DFT results

Formula, Symmetry, Method, Result
stannite-type CZSiS, -, r²SCAN, unit cell volume (16 atoms) 286.1 Å³
CaYRhGa, Amm2, PET-OMAD-S (machine-learned potential), unit cell volume 180.0 Å³; number of atoms in the cell 8
HfCoGa5, P4/mmm, PBE, unit cell volume (Z = 1) 114.4 Å³; volume per atom 16.34 Å³
La2PtSe2, Pnma, r2SCAN+rVV10, unit cell volume (Z = 4) 550.0 Å³; volume per atom 27.50 Å³
AgBiSe2 (silver bismuth diselenide), P3m1, PBEsol, unit cell volume 121.3 Å³; number of formula units Z 1; volume per atom 30.34 Å³
Nb3Ru5Ni4, Pmmm, r²SCAN, unit cell volume (Z = 1) 161.2 Å³
MoRh3Zn2, P4/mmm, r2SCAN+rVV10, unit cell volume 81.44 Å³; number of atoms in the cell 6
Co10NiPtAl4, Imm2, PBEsol, unit cell volume (Z = 2) 361.6 Å³